Simulation summary

| Compound | Space group | System | Theory | Remark | Result |
|---|---|---|---|---|---|
| amorphous Zr57Ti22Y21 oxide | - | - | r2SCAN+rVV10 | a learned potential made the glass | average Born effective charge of O -2.58 e; average Born effective charge of Ti 4.92 e; average Born effective charge of Y 3.97 e; average Born effective charge of Zr 5.20 e |
| ordered Ge0.8Sn0.2Te | No. 166 | - | rev-vdW-DF2 | - | hole effective mass (harmonic mean over directions) 0.045 m₀ |
| Ti4Zn | I4/mmm | - | HSE06 | doubtful: it relaxed to a cell whose proportions differ from the given one's by over 8% | lowest optical-branch frequency at the BZ center (negative for an imaginary mode) 153.1 cm-1 |
| In2Ga6Se7S | - | sheet | HISS+SOC | - | E_vac − E_VBM 6.56 eV |
| AlSi3C3N | No. 31 | - | HSE06 | - | calculated VBM–CBM gap 2.27 eV |
| Lu2FeS4 | Fd-3m | - | r2SCAN shifted to the HSE06 gap | - | α at 589 nm (direct transitions only) 0.00 per μm; photovoltaic efficiency limit of a 0.5 μm film from direct optical transitions 3.8 % |
| Ir4Ge5 | P-4c2 | (100) surface, ending in Ge over Ge and 4 Ir, from the bulk band edges | HSE06 | - | E_vac − E_VBM 4.51 eV |
| SbAsSe3 | No. 62 | native selenium interstitial (Se_i) | HSE06 | - | (0/2+) level relative to the valence band maximum 0.61 eV; (0/2+) level's depth below the conduction band minimum 0.33 eV |
| TaAs | I41md | +0.5% uniaxial strain along [001] | SOGGA11 | - | lowest optical-branch frequency at the BZ center (negative for an imaginary mode) 115.4 cm-1 |
| Sc2AgGa | Fm-3m | - | rMS-RPBEl | - | mean density of states in a window of roughly ±0.4 eV centred on EF 0.712 states/eV per atom |
| SrBeF4 | P21/c | - | r2SCAN+rVV10 | - | mass per unit volume 3.96 g/cm^3; E_compound − E_competing phases -57 meV/atom; E_coh 5.52 eV/atom |
| trigonal TiSe2(0001) deposited on monoclinic BaBiO3(001) | - | - | r2SCAN+rVV10 with HSE06 band edges | this method failed a lab check: a barrier's change between two metals on one substrate | electron barrier height 0.140 eV; hole barrier height 0.448 eV |
| Zr4TiCN4 | No. 87 | - | r²SCAN | - | bulk elastic modulus 257 GPa |
| Hg5O4Br2 | Ibam | - | r²SCAN | - | elastic tensor component C11 88.8 GPa; elastic tensor component C12 26.3 GPa; elastic tensor component C13 52.4 GPa; elastic tensor component C22 73.9 GPa; elastic tensor component C23 38.7 GPa; elastic tensor component C33 89.0 GPa |
| C16H14CaO8 | No. 15 | - | r2SCAN+rVV10 | - | mn* at 18° to the bc-plane normal 7.1 m₀; me* along b 10 m₀; effective mass mn* for electrons 18° away from the c axis 14 m₀ |
| hexagonal SrAg5(10-10)/tetragonal TaP(001) | - | - | r2SCAN+rVV10 | - | closest atomic contact across the interface 2.59 angstrom; work function of SrAg5 minus that of TaP -0.376 eV |
| InGa3TiSb5 | R3m | - | PET-OMat-S (machine-learned potential) | - | lowest optical-branch frequency at the BZ center (negative for an imaginary mode) 20.88 cm-1 |
| GaGe4As | P3m1 | temperature: 300 | r²SCAN | - | c-axis lattice thermal conductivity at 300 K from the Boltzmann transport equation with r2SCAN 38.11 W/(m K) |
| Hf2MnPt | No. 123 | - | r²SCAN | - | EFG asymmetry parameter η at the Mn site 0.00 |
| Sr2Pt3AuAs4 | No. 115 | - | r²SCAN | - | principal component of the electric field gradient at the strontium site 0.63 ×10²¹ V/m²; size of the Sr NMR quadrupolar coupling CQ 4.68 MHz; highest NQR transition frequency for Sr 0.780 MHz |
| Ba3Bi2(PO4)4 | No. 15 | (2 0 -1) face, outermost layer BiO, subsurface 3 O | r²SCAN | - | outward relaxation of surface Bi atoms relative to the slab center -0.47 angstrom; outward relaxation of surface O atoms relative to the slab center 0.06 angstrom |
| Mn3Ta2S8 | No. 55 | - | r²SCAN | - | principal component of the electric field gradient at the tantalum site -12.5 ×10²¹ V/m²; EFG asymmetry parameter η at the Ta site 0.09; size of the Ta NMR quadrupolar coupling CQ 956 MHz; highest NQR transition frequency for Ta 205 MHz |
| LaCuGa3 | I4mm | (101) surface, ending in half a plane of La over Ga and Cu | r²SCAN | - | electron work function 3.06 eV |
| Ba3SrIr2O9 | No. 164 | - | r²SCAN | - | average volume of barium atoms by Bader partitioning 22.9 Å3; average volume of strontium atoms by Bader partitioning 14.4 Å3; average volume of iridium atoms by Bader partitioning 11.1 Å3; average volume of oxygen atoms by Bader partitioning 12.8 Å3 |